First-principles data

Formula & Space group & Theory & Shear modulus [GPa] & Young's modulus [GPa] & Poisson ratio & Density [g/cm³] & Hydrostatic bulk modulus [GPa] & Universal anisotropy index & lab value \\
\hline
SrVF$_5$ & C2/c & r²SCAN+U & 25.0 & 67.1 & 0.34 & 3.44 & 70.2 & 8.1 & - \\
Ti$_3$Ni$_2$Cu$_3$ & P$\bar{6}$2m & r2SCAN & 59.1 & 157 & 0.33 & 6.97 & 151 & 0.03 & - \\
FeCo$_2$Al$_3$ & P4/mmm & r2SCAN & 115 & 279 & 0.21 & 5.99 & 158 & 0.28 & - \\
La$_2$Sc$_2$Pt$_2$O & I4/mmm & r2SCAN & 27.2 & 74.9 & 0.38 & 8.82 & 101 & 0.40 & - \\
YScSi$_2$O$_7$ & C2 & r2SCAN & 68.0 & 178 & 0.31 & 3.75 & 150 & 1.0 & - \\
palladium diphosphide (PdP$_2$) & C2/c & r2SCAN & 65.6 & 167 & 0.27 & 5.52 & 107 & 2.2 & density 5.631 g/cm³ (NiP2 type, calculated from the unit cell) \\
La$_6$As$_5$S & C2/m & r²SCAN+rVV10 & 45.0 & 112 & 0.25 & 5.97 & 74.3 & 0.93 & - \\
copper germanide (Cu$_3$Ge) & P6$_3$/mmc & r2SCAN & 49.2 & 133 & 0.35 & 8.83 & 145 & 0.00 & - \\